Computed values

| compound | symmetry | method | hull distance [meV atom⁻¹] | E_coh [eV atom⁻¹] | DOS at the Fermi level [per eV per atom] | band-structure Sommerfeld coefficient γ_band [mJ/(mol K²)] | ρ [g/cm^3] |
|---|---|---|---|---|---|---|---|
| SrCu4As2 | #166 | r²SCAN | 28 | 3.71 | 0.21 | 3.50 | 6.93 |